DFT results

| Compound | Space group | Method | Result |
|---|---|---|---|
| K3Bi2TiTe6 (potassium bismuth titanium telluride) | C2/m | r²SCAN+rVV10 | electron effective mass along [100] 0.42 mₑ; b-axis electron effective mass 2.5 mₑ; electron effective mass perpendicular to the ab plane 15 mₑ |
| K2TlSc3F12 | R-3m | DFT (r2SCAN) | me* in the ab plane 5.2 mₑ |